First-principles data

Crystal, Space group, Method, Remark, Result
orthorhombic CdCu3Mg2Y3, Amm2, r²SCAN, -, unit-cell volume 378.8 Å³; number of atoms in the cell 18; volume per atom 21.05 Å³
monoclinic AgAuK2SSe, Cm, PBEsol, -, unit-cell volume (24 atoms) 612.5 Å³; volume per atom 25.52 Å³
monoclinic lithium iron orthosilicate, P2_1/c, r²SCAN+U, -, unit-cell volume 333.8 Å³; number of formula units Z 4
Ga2AlBN4, Pm, PBEsol, -, unit-cell volume (Z = 1) 77.36 Å³
monoclinic AuF2Sb, C2, r²SCAN+rVV10, -, unit-cell volume (Z = 36) 2521 Å³
CaPdF5, C2/c, SevenNet-0 (machine-learned potential), -, unit-cell volume 449.4 Å³; number of formula units Z 4; volume per atom 16.05 Å³
tetragonal Cd2InNaSe4, I-42m, PBEsol, -, unit-cell volume (Z = 2) 465.9 Å³; volume per atom 29.12 Å³
W2B, I4/m, r²SCAN, -, unit-cell volume (Z = 4) 147.2 Å³; volume per atom 12.27 Å³
2H-AlAuO2, P6_3/mmc, HSE06+D3, -, unit-cell volume 86.48 Å³; number of formula units Z 2; volume per atom 10.81 Å³
Sc3CoPb3Ge2, P-62m, PET-OMat-S (machine-learned potential), -, unit-cell volume 194.2 Å³; number of atoms in the cell 9
orthorhombic SnSr2, Pnma, r²SCAN+rVV10, -, unit-cell volume (Z = 4) 451.2 Å³
WSi, P-6m2, PBE, -, unit-cell volume 30.13 Å³; number of formula units Z 1
rhombohedral Ga3O6Sc, R32, MACE-MPA-0+D3(BJ) (machine-learned potential), -, "unit-cell volume (hexagonal axes, 60 atoms) 618.0 Å³"
tetragonal Co3Cr2Cu, P4/mmm, r²SCAN, doubtful, unit-cell volume (Z = 1) 65.50 Å³
rhombohedral AsCdSbSn, R3m, HSE06, -, "unit-cell volume (hexagonal axes, 12 atoms) 380.2 Å³"
orthorhombic Mo3Nb2Ti, Cmm2, r²SCAN, -, unit-cell volume (Z = 2) 198.2 Å³; volume per atom 16.52 Å³
Ir2PtPd, P4/mmm, SevenNet-l3i5 (machine-learned potential), -, unit-cell volume 60.06 Å³; number of atoms in the cell 4
Cs2AgRhF6, Fm-3m, SevenNet-l3i5 (machine-learned potential), -, unit-cell volume 734.0 Å³; number of atoms in the cell 40
Tl4VCl6, Im-3m, r²SCAN+U+rVV10, -, unit-cell volume (22 atoms) 709.7 Å³
triclinic Au7CuO24Se8, P-1, optB86b-vdW, -, unit-cell volume (Z = 1) 621.2 Å³
tetragonal ordered Ga0.8Al0.2As, I-4, PET-OMAD-S (machine-learned potential), -, unit-cell volume 455.4 Å³; number of atoms in the cell 20
rhombohedral SSeSn2, R-3m, PBE, -, unit-cell volume (hexagonal axes) 322.2 Å³; number of formula units Z 3; volume per atom 26.85 Å³
tetragonal tungsten tetrachloride oxide (WOCl4), I4, r²SCANh, -, unit-cell volume (12 atoms) 304.9 Å³
NaReP2, P63/mmc, r²SCAN+rVV10, -, unit-cell volume (Z = 2) 135.8 Å³; volume per atom 16.97 Å³